Simulation summary

WMo3Se8 (P-6m2), at 300 K by r2SCAN+rVV10 → median group speed of heat-carrying modes in the direction of best heat conduction 2.4 km s⁻¹, median relaxation time τ of the heat carriers in the direction of maximum thermal conductivity 36 ps